r²SCAN gives a (310)-oriented KBa3Ta4O12 surface (#229) a surface energy of 1.28 J/m2.